monoclinic Sr₄Sn₄O₁₁ [Pm, #6], hole-type charge carriers; r2SCAN+SOC (remark: The undoped crystal's own electrons and holes change the coefficient by 10 μV/K or more up to 10¹⁹ per cm³ at 600 K and up to 10²⁰ at 900 K, and the second set's often at heavier doping and lower temperature too. Those values, of which some even have their sign reversed, hang on the gap, and on giving electrons and holes the same relaxation time. r2SCAN usually makes a gap too narrow. HSE06 gives these bands a gap of 0.64 eV); thermoelectric power (TEP) at 600 K with doping of 1e+18 per cubic centimetre -122 μV/K; thermoelectric power (TEP) at 600 K with doping of 1e+19 per cubic centimetre 271 μV/K; thermoelectric power (TEP) at 600 K with doping of 1e+20 per cubic centimetre 232 μV/K; thermoelectric power (TEP) at 600 K with doping of 1e+21 per cubic centimetre 66 μV/K
I-42d ZnSnSb2(110) on I-42d CdSnAs2(110); r2SCAN+rVV10 with HSE06 band edges (remark: not checked against measurements); ΔE_v (film relative to the substrate) 0.50 eV; ΔE_c (film relative to the substrate) 0.67 eV
triclinic CoMnO₄ [P1̄, #2]; r2SCAN+SOC; magnetocrystalline anisotropy K 0.56 MJ/m³; E_MAE 0.093 meV per magnetic atom
monoclinic ordered In₀.₂₅Ga₀.₇₅Sb [Cm, #8]; HISS; atomic volume 29.8 Å³/atom
K6CoS4 [P63mc]; r2SCAN+rVV10; ferroelectric switching barrier (upper bound) 77.1 meV atom⁻¹; polar well depth ΔE per atom (upper bound) 77.1 meV atom⁻¹; excess energy of the non-polar reference phase over the polar crystal 77.1 meV atom⁻¹
cubic Hf₂CuZn [Fm3̄m, #225]; r2SCAN meta-GGA; plasma frequency ω_p 3.36 eV; rms electron group velocity at E_F 3.15 ×10⁵ m/s; ρ_0 × λ 16.0 ×10⁻¹⁶ Ω m²; transport spin polarization -50 %
Ta2Co12AlGa [I4/mmm]; AM05; magnetization M 0.67 μB per atom
tetragonal V₂WIr₃ [P4/mmm, #123]; r2SCAN meta-GGA; N(E_F) including spin-orbit coupling 0.88 per eV per atom; cohesive energy including spin-orbit coupling 6.46 eV atom⁻¹
tetragonal La₂Ni₄InP₃ [P4̄m2, #115]; r2SCAN meta-GGA; Im ε_inter at ħω = 3 eV 11; Im ε_inter at ħω = 5 eV 8.8
TaSiAs [P4/nmm], electrons; r2SCAN+SOC (remark: The undoped crystal's own electrons and holes change the coefficient by 10 μV/K or more up to 10²¹ per cm³ at 300 K, up to 10²¹ at 600 K and up to 10²¹ at 900 K, and the second set's often at heavier doping and lower temperature too. Those values, of which some even have their sign reversed, hang on the overlap, and on giving electrons and holes the same relaxation time. r2SCAN can close a real gap. HSE06 gives these bands no gap); thermoelectric power (TEP) at 300 K with doping of 1e+18 per cubic centimetre 4 μV/K; thermoelectric power (TEP) at 300 K with doping of 1e+19 per cubic centimetre 4 μV/K; thermoelectric power (TEP) at 300 K with doping of 1e+20 per cubic centimetre 2 μV/K; thermoelectric power (TEP) at 300 K with doping of 1e+21 per cubic centimetre -22 μV/K
monoclinic Ag₂HgSnTe₃S [Cm, #8]; r2SCAN+rVV10; F_vib including zero-point energy at 50 K 18 meV atom⁻¹; F_vib including zero-point energy at 100 K 9 meV atom⁻¹; F_vib including zero-point energy at 200 K -24 meV atom⁻¹; F_vib including zero-point energy at 298 K -69 meV atom⁻¹; F_vib including zero-point energy at 600 K -248 meV atom⁻¹; F_vib including zero-point energy at 1000 K -547 meV atom⁻¹
PbAcPuO6 [P-31c]; r2SCAN+U; per-atom electron population of the occupied O(2p) states 4.5; centroid of the occupied O 2p PDOS (E_VBM = 0) -2.26 eV
tetragonal SrZn₆Ga₂ [P4/mmm, #123]; r2SCAN meta-GGA; Im ε_inter at ħω = 3 eV 16; Im ε_inter at ħω = 5 eV 3.2
KRh2As2 [I4/mmm]; r2SCAN meta-GGA; electron–phonon coupling constant λ 0.25; share of the total EPC constant due to the three lowest-frequency phonon branches 31 %; critical temperature for superconductivity 0.00 K; superconducting Tc from anisotropic theory 0.00 K; electronic heat capacity coefficient renormalised by electron-phonon coupling 4.3 mJ/(K² mol of formula units); sum of the spin-up and spin-down DOS at the Fermi energy 0.29 per eV per atom
amorphous Si74B26 oxynitride with 68% N; r2SCAN meta-GGA (remark: a learned potential made the glass); static dielectric constant 6.591
Ba2Sr2BiSbO [I4mm]; r2SCAN+rVV10 and r2SCAN (remark: signs depend on the cell's orientation); piezoelectric coefficient e15 0.02 C/m²; piezoelectric coefficient e31 -0.04 C/m²; piezoelectric coefficient e33 1.02 C/m²
triclinic C₁₆H₁₂Cl₂O₂ [P1̄, #2]; r2SCAN+rVV10; E_form -0.06 eV atom⁻¹
Bi3TiO7 [C2221], (110) surface, ending in O over O and 2 O; r2SCAN meta-GGA; E_vac − E_F 6.54 eV
a-Al₀.₂₅Hf₀.₁₂₅O₀.₆₂₅, H_O; HSE06 hybrid DFT (remark: this method failed its lab check; a learned potential made the glass; the carrier often lies away from the defect); CTL standard deviation across sites, (+1/0), relative to E_VBM 0.23 eV; CTL standard deviation across sites, (0/-1), relative to E_VBM 0.54 eV; CTL standard deviation across sites, (+1/-1), relative to E_VBM 0.32 eV
tetragonal Y₅IrS₄ [I4/mmm, #139]; r2SCAN meta-GGA (remark: metallic, and in good metals electrons carry most of the heat); bulk modulus divided by modulus of rigidity 1.85; longitudinal wave velocity 5.22 km/s; v_t 2.93 km/s; mean sound speed 3.26 km/s; T_D 347 K; amorphous limit of the lattice thermal conductivity 0.79 W m⁻¹ K⁻¹
ScRuRhSi2 [I-4m2]; r2SCAN meta-GGA; Sc-site V_zz -2.82 ×10²¹ V/m²; scandium electric field gradient (EFG) asymmetry parameter 0.00; absolute value of eQV_zz/h at the scandium nucleus 15.0 MHz; frequency of the uppermost Sc NQR line 3.21 MHz; Ru-site V_zz 2.60 ×10²¹ V/m²; ruthenium electric field gradient (EFG) asymmetry parameter 0.00
monoclinic SiH₃F [P2₁/c, #14]; DD-r2SCANH; computed E_g^dir 10.56 eV
monoclinic Hg₂SBrCl [C2/m, #12]; r2SCAN+rVV10 shifted to the HSE06 gap; refractive index n for 589 nm light polarised at 24° to the c axis 2.19; index of refraction at 45° to the a-axis for a wavelength of 589 nm 2.45; refractive index along the b axis at 589 nm 2.50
orthorhombic CaRh₂O₄ [Pnma, #62], electrons in the conduction band; HSE06+SOC; peak relaxation-time-normalized power factor at 300 K with S at least 100 μV K⁻¹ in absolute value 4.0 ×10¹⁰ W/(m K² s)